{"compound": "hexagonal U5IrBi3", "space_group": "P63/mcm", "method": "GGA-PBE", "volume of the conventional unit cell (Z = 2) [Å³]": 474.5}
{"compound": "hexagonal Hf6NiBi2", "space_group": "P-62m", "method": "r²SCAN", "volume of the conventional unit cell (9 atoms) [Å³]": 191.9, "volume per atom [Å³]": 21.32}
{"compound": "hexagonal ScNi3Cu2", "space_group": "P6/mmm", "method": "r²SCAN", "cell volume (6 atoms) [Å³]": 77.28, "volume per atom [Å³]": 12.88}
{"compound": "Chevrel-phase LiMo6Se8", "space_group": "R-3", "method": "GFN1-xTB (tight binding)", "unit cell volume (hexagonal axes, 45 atoms) [Å³]": 926.2}